Y12ScMg45 (R3m) / r²SCAN / ρ 2.54 g/cc / decomposition energy ΔE$_d$ (compound minus competing phases) 20 meV/atom / cohesive energy (E$_{coh}$) 2.32 eV atom⁻¹ / density of states at the Fermi energy 0.65 per eV per atom